{"formula": "Li2TeO3", "sg": "C2/c", "xc": "r²SCAN+rVV10", "remark": "or more", "electron mass in the heaviest direction [mₑ]": 50}
{"formula": "monoclinic Tl2FeIF4", "sg": "P2_1/c, no. 14", "xc": "DFT-r2SCAN", "remark": "or more", "electron mass in the heaviest direction [mₑ]": 50}
{"formula": "tetragonal lead titanate", "xc": "a calculation of effective masses (r²SCAN on HSE06's structure, without spin-orbit coupling)", "remark": "or more", "electron mass in the heaviest direction [mₑ]": 50}
{"formula": "tetragonal Ca2InTa3O10", "sg": "P4/mmm, no. 123", "xc": "DFT-r2SCAN", "remark": "or more", "electron mass in the heaviest direction [mₑ]": 50, "hole mass in the heaviest direction [mₑ]": 50}
{"formula": "trigonal WMo2Se4S2", "sg": "P3m1, no. 156", "xc": "r²SCAN+D4", "remark": "or more", "electron mass in the heaviest direction [mₑ]": 50}
{"formula": "trigonal AgLu2CuSe4", "sg": "P3m1, no. 156", "xc": "a calculation of effective masses (r²SCAN on HSE06's structure, without spin-orbit coupling)", "remark": "or more", "electron mass in the heaviest direction [mₑ]": 50}